Computed values

LiZnSeH (R-3m) was studied in PBEsol, where its formation energy equals -0.6 eV/atom.
SrMnN2 (P2_1/c, no. 14) was studied in r2SCAN, where its theoretical least direct gap equals 0.47 eV.
Within r2SCAN, BaSrMgSi2O7 (P2_1, no. 4) (T/K = 300) is found to have a median free path (heat carriers) of 31 nm, a median speed (heat carriers) of 2.8 km/s and a median lifetime (heat carriers) of 11 ps.
ScAg2Zn10 (Fmmm, no. 69) was studied in r2SCAN, where its field gradient Vzz (Sc) equals 0.62 ×10²¹ V/m², its field gradient's asymmetry (Sc) equals 0.04, its quadrupole coupling size (Sc) equals 3.29 MHz, its highest NQR line (Sc) equals 0.704 MHz, its field gradient Vzz (Ag) equals 5.39 ×10²¹ V/m² and its field gradient's asymmetry (Ag) equals 0.68.